1. C16H20N2 (P2_1/c): r2SCAN + SOC spin-orbit-induced spin splitting in the valence band 0.00 meV, spin-splitting coefficient αVB 0.00 eV Å, CB spin splitting 0.00 meV, SOC-induced spin-splitting parameter α (conduction band) 0.00 eV Å
2. Ba2CeTa2N6 (I4/mmm): r2SCAN + SOC spin-orbit-induced spin splitting in the valence band 0.00 meV, spin-splitting coefficient αVB 0.00 eV Å, CB spin splitting 0.00 meV, SOC-induced spin-splitting parameter α (conduction band) 0.00 eV Å
3. CaBi2F8 (C2/m): r2SCAN + SOC spin-orbit-induced spin splitting in the valence band 0.00 meV, spin-splitting coefficient αVB 0.00 eV Å, CB spin splitting 0.00 meV, SOC-induced spin-splitting parameter α (conduction band) 0.00 eV Å
4. lanarkite-type dilead molybdate: r2SCAN + SOC spin-orbit-induced spin splitting in the valence band 0.00 meV, spin-splitting coefficient αVB 0.00 eV Å, CB spin splitting 0.00 meV, SOC-induced spin-splitting parameter α (conduction band) 0.00 eV Å
5. C32H22F10N2O6 (P-1): r2SCAN + SOC spin-orbit-induced spin splitting in the valence band 0.00 meV, spin-splitting coefficient αVB 0.00 eV Å, CB spin splitting 0.00 meV, SOC-induced spin-splitting parameter α (conduction band) 0.00 eV Å
6. Y2GeBr2 (R-3m): r2SCAN + SOC spin-orbit-induced spin splitting in the valence band 0.00 meV, spin-splitting coefficient αVB 0.00 eV Å, CB spin splitting 0.00 meV, SOC-induced spin-splitting parameter α (conduction band) 0.00 eV Å
7. zirconium disulfide (P2_1/m): r2SCAN + SOC spin-orbit-induced spin splitting in the valence band 0.00 meV, spin-splitting coefficient αVB 0.00 eV Å, CB spin splitting 0.00 meV, SOC-induced spin-splitting parameter α (conduction band) 0.00 eV Å
8. AgCuCdGeSe4 (I-4): r2SCAN + SOC spin-orbit-induced spin splitting in the valence band 3 meV, spin-splitting coefficient αVB 0.46 eV Å, CB spin splitting 2 meV, SOC-induced spin-splitting parameter α (conduction band) 0.56 eV Å
9. Sr2ZnMoN4 (Pmmn): r2SCAN + SOC spin-orbit-induced spin splitting in the valence band 0.00 meV, spin-splitting coefficient αVB 0.00 eV Å, CB spin splitting 0.00 meV, SOC-induced spin-splitting parameter α (conduction band) 0.00 eV Å
10. K2Tc3Se6 (C2/c): r2SCAN + SOC spin-orbit-induced spin splitting in the valence band 0.00 meV, spin-splitting coefficient αVB 0.00 eV Å, CB spin splitting 0.00 meV, SOC-induced spin-splitting parameter α (conduction band) 0.00 eV Å
11. Tl2NiPd3Se6 (P-3m1): r2SCAN + SOC spin-orbit-induced spin splitting in the valence band 0.00 meV, spin-splitting coefficient αVB 0.00 eV Å, CB spin splitting 0.00 meV, SOC-induced spin-splitting parameter α (conduction band) 0.00 eV Å
12. C10H8CdN2O4S (P-42_1m): r2SCAN + SOC spin-orbit-induced spin splitting in the valence band 0.00 meV, CB spin splitting 0.00 meV
13. Rb2MgGeBr6 (Fm-3m): r2SCAN + SOC spin-orbit-induced spin splitting in the valence band 0.00 meV, spin-splitting coefficient αVB 0.00 eV Å, CB spin splitting 0.00 meV, SOC-induced spin-splitting parameter α (conduction band) 0.00 eV Å
14. BaBiVO5 (P-1): r2SCAN + SOC spin-orbit-induced spin splitting in the valence band 0.00 meV, spin-splitting coefficient αVB 0.00 eV Å, CB spin splitting 0.00 meV, SOC-induced spin-splitting parameter α (conduction band) 0.00 eV Å
15. InGa4I5 (Immm): r2SCAN + SOC spin-orbit-induced spin splitting in the valence band 0.00 meV, spin-splitting coefficient αVB 0.00 eV Å, CB spin splitting 0.00 meV, SOC-induced spin-splitting parameter α (conduction band) 0.00 eV Å
16. CaICl (C2/m): r2SCAN + SOC spin-orbit-induced spin splitting in the valence band 0.00 meV, spin-splitting coefficient αVB 0.00 eV Å, CB spin splitting 0.00 meV, SOC-induced spin-splitting parameter α (conduction band) 0.00 eV Å